Calculated properties

PBEsol+DMFT run on Ag2NiAu (P4/mmm), under an applied pressure of 3 GPa finished: electronic heat capacity coefficient γ = 9.732 mJ/(mol K²)
r2SCAN meta-GGA run on W13Mo3 (Amm2) finished: energy above hull = 3 meV/atom, cohesive energy = 7.53 eV/atom, states at Fermi level = 0.38 per eV per atom, unenhanced Sommerfeld coefficient = 14.4 mJ/(mol K²), density = 17.52 g/cm³, formation energy with spin-orbit coupling = 0.003 eV/atom
r²SCAN+rVV10 run on Ge5As27Se68 glass (remark: a learned potential made the glass) finished: vibrational entropy at 300 K = 5.08 k_B per atom, zero-point energy = 26.3 meV/atom
r2SCAN meta-GGA run on Ba2Mg4GaSn3 (P-4m2) finished: energy above hull = 16 meV/atom, cohesive energy = 2.88 eV/atom, states at Fermi level = 0.44 per eV per atom, unenhanced Sommerfeld coefficient = 10.3 mJ/(mol K²), density = 4.65 g/cm³, formation energy with spin-orbit coupling = -0.524 eV/atom
PBEsol+DMFT run on Hf3TiC2N2 (P4mm) finished: electronic heat capacity coefficient γ = 5.128 mJ/(mol K²)
r²SCAN+rVV10 run on Sr2Pd2Sb3 (Cmcm) finished: energy above hull = 73 meV/atom, cohesive energy = 3.87 eV/atom, states at Fermi level = 0.31 per eV per atom, unenhanced Sommerfeld coefficient = 5.11 mJ/(mol K²), density = 7.00 g/cm³, formation energy with spin-orbit coupling = -0.847 eV/atom
r2SCAN meta-GGA run on SrHgO2 (R-3m) finished: vibrational entropy (50 K) = 20.0 J/(mol K), vibrational entropy (100 K) = 48.0 J/(mol K), vibrational entropy (200 K) = 92.4 J/(mol K), vibrational entropy (298 K) = 124.4 J/(mol K), vibrational entropy (600 K) = 188.0 J/(mol K), vibrational entropy (1000 K) = 237.6 J/(mol K)
r²SCAN+rVV10 run on CsTlY2S4 (P-6m2) finished: isochoric heat capacity (50 K) = 69.6 J/(mol K), isochoric heat capacity (100 K) = 129.6 J/(mol K), isochoric heat capacity (200 K) = 175.2 J/(mol K), isochoric heat capacity (298 K) = 188.0 J/(mol K), isochoric heat capacity (600 K) = 196.8 J/(mol K), isochoric heat capacity (1000 K) = 198.4 J/(mol K)
r2SCAN meta-GGA run on Ca2IrPt3Ga4 (P-4m2) finished: energy above hull = 0.0 meV/atom, cohesive energy = 4.87 eV/atom, states at Fermi level = 0.35 per eV per atom, unenhanced Sommerfeld coefficient = 8.2 mJ/(mol K²), density = 10.19 g/cm³, formation energy with spin-orbit coupling = -0.881 eV/atom
r2SCAN meta-GGA run on La4Ni2Rh (Fdd2) finished: energy above hull = 29 meV/atom, cohesive energy = 4.74 eV/atom, states at Fermi level = 0.94 per eV per atom, unenhanced Sommerfeld coefficient = 15.61 mJ/(mol K²), density = 7.24 g/cm³
r2SCAN meta-GGA run on Ag7ZnF12 (R-3) finished: isochoric heat capacity (50 K) = 172 J/(mol K), isochoric heat capacity (100 K) = 306 J/(mol K), isochoric heat capacity (200 K) = 424 J/(mol K), isochoric heat capacity (298 K) = 460 J/(mol K), isochoric heat capacity (600 K) = 488 J/(mol K), isochoric heat capacity (1000 K) = 496 J/(mol K)
r2SCAN meta-GGA run on Fe3Ni2Ir (Cmmm) finished: energy above hull = 73 meV/atom, cohesive energy = 5.15 eV/atom, states at Fermi level = 0.75 per eV per atom, unenhanced Sommerfeld coefficient = 10.62 mJ/(mol K²), density = 11.1 g/cm³, formation energy with spin-orbit coupling = -0.081 eV/atom